We ran r2SCAN+rVV10 on ZrSiS(001) on a TiO₂(112) [I4₁/amd] substrate and found that its minimum distance across the interface d_min is 3.02 Å and its dipole-induced potential shift at the interface is -0.68 eV.
When tetragonal Zn₄RhNi₅ (P4/mmm, No. 123) is calculated with r2SCAN meta-GGA, the width of the energy range where the principal components of Re ε differ in sign is 0.00 eV and the avg. Im ε_inter for λ from 800 to 2500 nm is 41.
When Ba3Y2F12 (P4/mbm) (at 300 K) is calculated with r2SCAN meta-GGA, the intragrain lattice thermal conductivity along a for a grain size of 100 nm is 0.94 W m-1 K-1, the b-axis κ_ph within one 100 nm crystallite is 0.94 W m-1 K-1 and the lattice contribution to the thermal conductivity along c within one grain of size 100 nm is 1.2 W m-1 K-1.
When rhombohedral Zn₇Ag₂Y₃ (R3̄m, No. 166) is calculated with r2SCAN meta-GGA, the abs. cross section per particle volume (small sphere in water, 400–700 nm) is 27 μm²/μm³ and the abs. cross section per particle volume (small sphere in water, 700–1350 nm) is 3.8 μm²/μm³.
When V4SiTe8 (F-43m) is calculated with r2SCAN+rVV10, the d(log moment)/d(log volume) is 0.45 and the bulk modulus of elasticity is 51.0 GPa.
When orthorhombic Pd₄ScCa₃ (Pmmm, No. 47) is calculated with r2SCAN meta-GGA, the crystallographic density D_x is 5.92 g cm⁻³, the energy above the convex hull of competing phases is 0 meV atom⁻¹, the cohesive energy (E_coh) is 4.07 eV/atom and the total DOS at the Fermi energy is 0.37 per eV per atom.
We ran r2SCAN meta-GGA on trigonal SrSnS₂O₈ (P3̄, No. 147) and found that its energy offset between the first and second valence bands is 0.96 eV.
We ran r2SCAN meta-GGA on tetragonal RaCuCmO₂(BO₃) (P4bm, No. 100) and found that its energy above the hull (EAH) is 0.0 meV atom⁻¹, its cohesive energy (E_coh) is 5.90 eV/atom, its crystallographic density D_x is 8.87 g cm⁻³, its net magnetic moment is 0.00 μB per formula unit and its heat of formation with spin-orbit effects included is -2.608 eV/atom.
When hexagonal tungsten diselenide (WSe₂) (P6̄m2, No. 187) is calculated with r2SCAN+rVV10 shifted to the HSE06 gap, the computed optical absorption onset relative to E_g is 0.12 eV, the threshold energy for direct absorption of 10 per micrometer is 2.09 eV and the ideal solar cell efficiency for a 0.5 μm thick absorber with direct absorption only is 20.9 %.
When HfTiN2 (R-3m) is calculated with r2SCAN meta-GGA, the dimensionless electron–phonon coupling (EPC) strength λ is 0.79, the relative contribution of the three lowest phonon branches to λ is 38 %, the SC transition temperature (Tc) is 11 K, the anisotropic T_c is 11 K, the Tc (McMillan) is 12 K and the Allen-Dynes superconducting critical temperature is 12 K.
When rhombohedral CuRu₂Sc₄ (R3̄m, No. 166) is calculated with r2SCAN meta-GGA, the Cu NQCC (absolute value) is 3.85 MHz and the highest-frequency Cu NQR line is 1.93 MHz.
We ran r2SCAN meta-GGA on orthorhombic Cr₂WB₄ (Immm, No. 71) and found that its enthalpy of formation is -0.4 eV/atom.